PET-OMAD-S (machine-learned potential) gives Ta2NbSi2 (#127) a unit cell volume (Z = 2) of 155.0 Å³.